Compound	Space group	Method	Remark	Result
HfTe3	P21/m	optB86b-vdW	-	unit cell volume (8 atoms) 229.8 Å³
Cu₂InAlO₄	P3̄m1	PBE	-	unit cell volume (8 atoms) 97.77 Å³
CuSn₃	P4/mmm	SevenNet-l3i5 (machine-learned potential)	doubtful: it relaxed to a cell whose proportions differ from the given one's by over 8%	unit cell volume 94.89 Å³; number of formula units Z 1; volume per atom 23.72 Å³
Hf₃TiC₂N₂	P4/mmm	PET-OMat-S (machine-learned potential)	-	unit cell volume 92.86 Å³; number of formula units Z 1
alpha-BeCl₂	Ibam	rev-vdW-DF2	-	unit cell volume 259.5 Å³; number of atoms in the cell 12
In₂BiS₄	Imma	PBEsol	-	unit cell volume 714.1 Å³; number of atoms in the cell 28
FePtMnNi₅	P4/mmm	PBEsol	-	unit cell volume (Z = 1) 91.17 Å³
LaYSn2Sb2O12	P31m	PBEsol	-	unit cell volume 248.8 Å³; number of formula units Z 1
Li₂CaH₄	Cmmm	r2SCAN	-	unit cell volume 153.3 Å³; number of atoms in the cell 14; volume per atom 10.95 Å³
TaPbSe₂	P6̄m2	HSE06	-	unit cell volume 97.59 Å³; number of formula units Z 1
ZrV₃N₄	Cmmm	PBE	not the ground state; doubtful	unit cell volume (16 atoms) 155.4 Å³
GdZnGa	P6₃/mmc	r2SCAN	-	unit cell volume (Z = 2) 122.8 Å³
Co2ZrO6	Pbcn	r2SCAN	-	unit cell volume 338.4 Å³; number of formula units Z 4; volume per atom 9.400 Å³
SnC	P6₃mc	PBE	-	unit cell volume (Z = 4) 134.1 Å³
PrPtSi	I41md	r2SCAN	-	unit cell volume (Z = 4) 260.0 Å³
Ag₆Au₂In	Immm	r2SCAN+rVV10	-	unit cell volume 313.5 Å³; number of atoms in the cell 18
ZnSn5O6	P4mm	r2SCAN+D3(BJ)	-	unit cell volume 205.5 Å³; number of formula units Z 1
MgHgSeTe	Pmm2	r2SCAN+D3(BJ)	-	unit cell volume 122.6 Å³; number of atoms in the cell 4; volume per atom 30.64 Å³
Fe₅Al₄Si	P4/mmm	r2SCAN	doubtful: it relaxed to a cell whose proportions differ from the given one's by over 8%	unit cell volume 118.7 Å³; number of atoms in the cell 10
CsAgO	I4/mmm	r2SCAN+D3(BJ)	-	unit cell volume (Z = 8) 635.9 Å³; volume per atom 26.49 Å³
hcp Rh	-	GFN1-xTB (tight binding)	-	unit cell volume 28.77 Å³; number of atoms in the cell 2; volume per atom 14.38 Å³
RbCl	R3̄m	PBE	-	unit cell volume (hexagonal axes) 194.3 Å³; number of atoms in the cell 6
BaCoOsO₆	P312	r2SCAN+U	-	unit cell volume 126.8 Å³; number of formula units Z 1; volume per atom 14.09 Å³
YPd₂Be₃	Amm2	r2SCAN	-	unit cell volume 167.5 Å³; number of atoms in the cell 12; volume per atom 13.96 Å³